Compound  Symmetry  Case  Method  Result  observed
tetragonal BiMnF6  P4_2/m  -  r2SCAN+U+rVV10  net magnetic moment 0.0 μB per atom  -
rhombohedral CsTlBa2I6  R3  -  GGA-PBE  density 4.03 g/cm³; energy above competing phases 19 meV/atom; cohesive energy 2.97 eV/atom  -
rock-salt SrSe  -  +6.75% shear strain between [001] and [110]  HSE06@PBE  calculated smallest direct gap 3.551 eV  unstrained SrSe (NaCl structure, Fm-3m): smallest direct gap = 4.47 eV (2 K, at X)
tetragonal Pt2Si  -  at 8 GPa  GGA-PBEsol  lattice constant a 3.897 Å; lattice constant c 5.848 Å; density 15.64 g/cm³; mean distance to the nearest neighbour 2.436 Å; shortest distance from Si to its first shell of neighbours 2.436 Å; longest distance from Si to its first shell of neighbours 2.436 Å  Pt2Si (tetragonal, I4/mmm) at ambient pressure: a = 3.933, c = 5.91 Å; Pt2Si (α, ZrH2 type, I4/mmm) at ambient pressure: density = 15.196 g/cm³ (at 34 at.% Si, X-ray density)
trigonal K2Pb2Ge2O7  P-3  -  HSE06+D3  volume 17 Å³ per atom  -
InP  -  +1.5% biaxial strain in the (111) plane  GW (G0W0@PBEsol)  calculated smallest direct gap 0.913 eV  unstrained InP (zinc-blende, F-43m): band gap = 1.29 eV
TaMoTe  P4/nmm  -  vdW-DF3-opt2  volume 21 Å³ per atom  -
hexagonal LiBaAs  P-6m2  at 1 GPa  PET-OMAD-S (machine-learned potential)  volume 26 Å³ per atom  -
orthorhombic Cu3Se2S  Cmcm  -  r2SCAN+rVV10  least plasma energy over polarisations 1.58 eV; share of sunlight that a flat surface absorbs 60 %; plasmonic quality −ε1/ε2 at 633 nm 0.00; reflectance at 633 nm 24 %  -
Na2Ti2As2H  I4/mmm  -  r2SCAN+rVV10  density 4.00 g/cm³; energy above competing phases -2 meV/atom; cohesive energy 3.72 eV/atom; states at Fermi level 0.28 per eV per atom  -
monoclinic Ni3Fe3Se5S3  Cm  -  r²SCAN  largest atomic moment 3.49 μB; size of the spin polarisation at Fermi level 67 %; lead of parallel spins over the best other order -81 meV per magnetic atom  -
orthorhombic MgCl2  Pnnm  temperature: 300  Boltzmann equation in PET-OMAD (on a structure that the potential relaxed and DFT didn't)  free path beyond which half of the heat is carried at 300 K by the Boltzmann equation in a learned potential 6.5 nm  -
Zr2MoTc3  P63/mmc  -  r²SCAN  density 9.13 g/cm³; cohesive energy 6.25 eV/atom; states at Fermi level 1.082 per eV per atom  -
trigonal TaWGe  P3m1  -  vdW-DF-cx  formation energy 0.3 eV per atom  -
cubic Th3Pt3Sb4  I-43d  gap: HSE06, wavelength: 589, thickness: 500  r2SCAN+rVV10 with independent particles and HSE06's gap, at long wavelengths  long-wave refractive index by independent particles 4.42; long-wave birefringence by independent particles 0.000  -
orthorhombic CeSi  Pnma  -  r²SCAN  formation energy -0.7 eV per atom  -